With r2SCAN, we obtain for Mg₂RhB₆ (space group Pbam, orthorhombic) a stiffness matrix element C44 of 86.8 GPa, a stiffness matrix element C55 of 111 GPa and a stiffness matrix element C66 of 194 GPa.
With r2SCAN, we obtain for Sr4NiRh2C5 (space group C2/m) a stiffness matrix element C46 of -0.4 GPa.
With r2SCAN+U, we obtain for Mn₂NbO₃(PO₄) (space group Cm, monoclinic) a stiffness matrix element C11 of 270 GPa, a stiffness matrix element C12 of 80.3 GPa, a stiffness matrix element C13 of 90.0 GPa, a stiffness matrix element C22 of 130 GPa, a stiffness matrix element C23 of 94.2 GPa and a stiffness matrix element C33 of 148 GPa.
With r2SCAN, we obtain for TaWMo₆ (space group P4/mmm, tetragonal) a stiffness matrix element C11 of 431 GPa, a stiffness matrix element C12 of 219 GPa, a stiffness matrix element C13 of 162 GPa, a stiffness matrix element C33 of 485 GPa, a stiffness matrix element C44 of 106 GPa and a stiffness matrix element C66 of 162 GPa.
With r2SCAN, we obtain for Sc₃Cu₂Zn₉ (space group Immm, orthorhombic) a stiffness matrix element C11 of 179 GPa, a stiffness matrix element C12 of 74.6 GPa, a stiffness matrix element C13 of 54.5 GPa, a stiffness matrix element C22 of 120 GPa, a stiffness matrix element C23 of 97.0 GPa and a stiffness matrix element C33 of 125 GPa.
With r2SCAN, we obtain for TiTa4W (space group C2/m) a stiffness matrix element C46 of -1.2 GPa.
With r2SCAN, we obtain for NaC4N3 (space group P-1) a stiffness matrix element C44 of 7.6 GPa, a stiffness matrix element C55 of 3.2 GPa, a stiffness matrix element C66 of 7.6 GPa, a stiffness matrix element C14 of -0.3 GPa, a stiffness matrix element C15 of -1.2 GPa and a stiffness matrix element C16 of 4.0 GPa.
Calculations on Ba₃Cu₂Ga₃ (space group C2/m, monoclinic) with r2SCAN yield a stiffness matrix element C11 of 52.4 GPa, a stiffness matrix element C12 of 26.9 GPa, a stiffness matrix element C13 of 13.4 GPa, a stiffness matrix element C22 of 78.3 GPa, a stiffness matrix element C23 of 16.5 GPa and a stiffness matrix element C33 of 56.9 GPa.